Calculated properties

LaRh6Si4 in P-6m2, #187 / r²SCAN / main component V_zz of the EFG tensor at La -5.57 ×10²¹ V/m² / lanthanum electric field gradient (EFG) asymmetry parameter 0.00 / absolute value of the nuclear quadrupole coupling constant of lanthanum 27.7 MHz / position of the highest-frequency peak in the lanthanum NQR spectrum 5.94 MHz
Hf6RuGa2 in P-62m / r²SCAN / main component V_zz of the EFG tensor at Ru 16.2 ×10²¹ V/m² / ruthenium electric field gradient (EFG) asymmetry parameter 0.00 / absolute value of the nuclear quadrupole coupling constant of ruthenium 180 MHz / position of the highest-frequency peak in the ruthenium NQR spectrum 53.9 MHz / main component V_zz of the EFG tensor at Ga 10.1 ×10²¹ V/m² / gallium electric field gradient (EFG) asymmetry parameter 0.00